Q: What does DFT (r2SCAN) give for Sr2F5 [Ibam, #72]?
A: The formation energy is -3.6 eV/atom.

Q: What does DFT (r2SCAN) give for Zr4FeZn3 [P4/mmm, #123]?
A: The density is 7.14 g/cm³.